Calculated properties

crystal, space group, theory, free path beyond which half of the heat is carried at 300 K by the Boltzmann equation in r2SCAN [nm], share of the heat-carrying phonons' scattering that is by four-phonon collisions at 300 K by the Boltzmann equation in r2SCAN [%]
Cs4B6Bi5Sb6, R3, r²SCAN, 16.0, 14.0
CoGa2S4, I-4, r²SCAN, 156.4, 6.3